Calculated properties

crystal; system; functional; remark; result
GaN channel with an a-Hf0.9Sc0.1O1.95 dielectric; -; r2SCAN with hybrid band edges; "a learned potential made the glass; this method failed a lab check: barrier for electrons"; conduction band offset (Hf0.9Sc0.1O1.95 minus GaN) 1.734 eV
Al(001) on Mg-ended KMgF3(001) (cubic perovskite structure); -; r2SCAN+rVV10 with HSE06 band edges; -; electron injection barrier 3.84 eV
Mg(0001) (P63/mmc)/MgF2(101) (P42/mnm) stack; -; r2SCAN+rVV10 with HSE06 band edges; this method failed a lab check: a barrier's change between two metals on one substrate; "electron injection barrier 1.92 eV; hole injection barrier 7.71 eV"
ML MoSSe (Se side down) in contact with TiTe2; -; r2SCAN+rVV10 with HSE06 band edges; this method failed a lab check: a barrier's change between two contacts, against spectra; "electron injection barrier 1.304 eV; hole injection barrier 0.643 eV"
Si(111)/Nb3Sb interface; -; r2SCAN with HSE06 band edges; this method failed its lab check; "electron injection barrier 0.33 eV; hole injection barrier 0.79 eV"
diamond(100)/LaPd3 interface; -; r2SCAN with HSE06 band edges; this method failed its lab check; "electron injection barrier 4.16 eV; hole injection barrier 1.14 eV"
Ti(0001) (P63/mmc)/K2O(111) (Fm-3m) stack, coincidence cell 2; -; r2SCAN+rVV10 with HSE06 band edges; this method failed a lab check: a barrier's change between two metals on one substrate; "electron injection barrier 2.56 eV; hole injection barrier 0.659 eV"
Cu3Au(111) (Pm-3m)/La2O2Se(0001) (P-3m1) stack; -; r2SCAN+rVV10 with HSE06 band edges; this method failed a lab check: a barrier's change between two metals on one substrate; "electron injection barrier 1.63 eV; hole injection barrier 1.63 eV"
YNi3 on ZnO(0001); -; r2SCAN with HSE06 band edges; this method failed its lab check; "electron injection barrier -0.99 eV; hole injection barrier 3.49 eV"
Ti(0001) (P63/mmc)/GaSe(0001) (P-6m2) stack; -; r2SCAN+rVV10 with HSE06 band edges; this method failed a lab check: a barrier's change between two metals on one substrate; "electron injection barrier 1.71 eV; hole injection barrier 0.07 eV"
SiGe(100)/ScPt3 interface; -; r2SCAN with HSE06 band edges; this method failed its lab check; "electron injection barrier 0.65 eV; hole injection barrier 0.38 eV"
NiMnSb(100) (F-43m)/SrPo(100) (Fm-3m) stack; -; r2SCAN+rVV10 with HSE06 band edges; this method failed a lab check: a barrier's change between two metals on one substrate; electron injection barrier 0.71 eV
Na(110) (Im-3m)/InGaZnO4(11-20) (R3m) stack; -; r2SCAN+rVV10 with HSE06 band edges; this method failed a lab check: a barrier's change between two metals on one substrate; "electron injection barrier -0.30 eV; hole injection barrier 3.29 eV"
ML MoSSe (Se side down) in contact with IrO2(110); -; r2SCAN+rVV10 with HSE06 band edges; this method failed a lab check: a barrier's change between two contacts, against spectra; "electron injection barrier 1.78 eV; hole injection barrier 0.168 eV"
(010)-oriented NiGe contact on (001)-oriented germanium, with tellurium substituted for germanium at the interface; 1.55·10¹⁴ at./cm²; r2SCAN; "the Fermi level reaches a band edge; a lone dopant may differ; an idealized interface; this method failed its lab check"; "electron barrier height 0.07 eV; Schottky barrier height for holes 0.29 eV"
Fm-3m ZrB12(110) on Pna21 MgSiN2(010); -; r2SCAN+rVV10 with HSE06 band edges; this method failed a lab check: a barrier's change between two metals on one substrate; "electron injection barrier 2.27 eV; hole injection barrier 3.31 eV"
Cu(100) (Fm-3m)/BeO(10-10) (P63mc) stack; -; r2SCAN+rVV10 with HSE06 band edges; this method failed a lab check: a barrier's change between two metals on one substrate; "electron injection barrier 5.02 eV; hole injection barrier 4.57 eV"
Al on SiGe(001); -; r2SCAN with HSE06 band edges; this method failed a lab check: a barrier's change between two nitrides or other such compounds on Si or Ge; "electron injection barrier 0.726 eV; hole injection barrier 0.308 eV"
Pt3Te4(0001) (R-3m)/RbTbSe2(10-14) (R-3m) stack; -; r2SCAN+rVV10 with HSE06 band edges; "this method failed a lab check: a barrier's change between two metals on one substrate; 4f levels left out"; "electron injection barrier 1.71 eV; hole injection barrier 0.83 eV"
C(0001) (P63/mmc)/Na3OCl(100) (Pm-3m) stack; -; r2SCAN+rVV10 with HSE06 band edges; this method failed a lab check: a barrier's change between two metals on one substrate; "electron injection barrier 2.59 eV; hole injection barrier 1.07 eV"
Si(100)/α-FeSi2 interface, with segregated Te; -; r2SCAN with HSE06 band edges; this method failed its lab check; "electron injection barrier 0.64 eV; hole injection barrier 0.48 eV"
Pt(111) (Fm-3m)/ZnWO4(010) (P2/c) stack; -; r2SCAN+rVV10 with HSE06 band edges; this method failed a lab check: a barrier's change between two metals on one substrate; "electron injection barrier 1.19 eV; hole injection barrier 3.16 eV"
Au(100) (Fm-3m)/SnF4(001) (I4/mmm) stack, coincidence cell 2; -; r2SCAN+rVV10 with HSE06 band edges; this method failed a lab check: a barrier's change between two metals on one substrate; "electron injection barrier -0.0496 eV; hole injection barrier 5.59 eV"
Ti(0001) (P63/mmc)/LaInO3(110) (Pnma) stack; -; r2SCAN+rVV10 with HSE06 band edges; this method failed a lab check: a barrier's change between two metals on one substrate; "electron injection barrier 1.06 eV; hole injection barrier 3.29 eV"
C49-TiSi2 on AlGaN2(000-1); -; r2SCAN with HSE06 band edges; this method failed its lab check; "electron injection barrier 1.65 eV; hole injection barrier 2.54 eV"
Pm-3m TmMg(110) on F-43m TmNiSb(110); -; r2SCAN+rVV10 with HSE06 band edges; "this method failed a lab check: a barrier's change between two metals on one substrate; 4f levels left out"; "electron injection barrier 0.18 eV; hole injection barrier 0.20 eV"
VN(100) (Fm-3m)/KI(110) (Fm-3m) stack; -; r2SCAN+rVV10 with HSE06 band edges; this method failed a lab check: a barrier's change between two metals on one substrate; "electron injection barrier 1.98 eV; hole injection barrier 2.73 eV"
Mo substituting for Ni at the NiGe(001)/Ge(001) interface; 1.03·10¹⁴ at./cm²; r2SCAN; "the Fermi level reaches a band edge; an idealized interface; this method failed its lab check"; "electron barrier height 0.35 eV; Schottky barrier height for holes 0.00 eV"
GaAs(100)/CrB interface; -; r2SCAN with HSE06 band edges; this method failed its lab check; "electron injection barrier 0.46 eV; hole injection barrier 0.77 eV"
3C-SiC(110)/LaTe interface; -; r2SCAN with HSE06 band edges; this method failed its lab check; "electron injection barrier 0.80 eV; hole injection barrier 1.42 eV"
Rh2P(100) (Fm-3m)/CaO(100) (Fm-3m) stack; -; r2SCAN+rVV10 with HSE06 band edges; this method failed a lab check: a barrier's change between two metals on one substrate; "electron injection barrier 2.36 eV; hole injection barrier 2.96 eV"
BeTe(001)/Rh interface; -; r2SCAN with HSE06 band edges; "this method failed a lab check: a barrier's change between two contacts on one III–V crystal; this method failed a lab check: a barrier's change between two nitrides or other such compounds on Si or Ge"; "electron injection barrier 2.04 eV; hole injection barrier 0.365 eV"